compound	symmetry	functional	result
SnBiSe	P3m1	rVV10	E$_{form}$ -0.3 eV/atom
ScNi$_5$Al$_7$ intermetallic	Imm2	DFT-r2SCAN	Sc 3d projected DOS at the Fermi level (states/eV per Sc atom) 0.64; Ni 3d projected DOS at the Fermi level (states/eV per Ni atom) 0.40; Al 3p projected DOS at the Fermi level (states/eV per Al atom) 0.22